Calculations on rhombohedral Al4C3 in R-3m (at 10 GPa) with PET-OMAD-S (machine-learned potential) yield a Hill-averaged shear modulus G<sub>H</sub> of 111.8 GPa, an isotropic Young's modulus in the Voigt–Reuss–Hill (VRH) scheme of 282.5 GPa, an elastic stiffness coefficient c<sub>11</sub> of 358.1 GPa, an elastic stiffness coefficient c<sub>12</sub> of 173.7 GPa, an elastic stiffness coefficient c<sub>13</sub> of 77.66 GPa and an elastic stiffness coefficient c<sub>33</sub> of 418.3 GPa.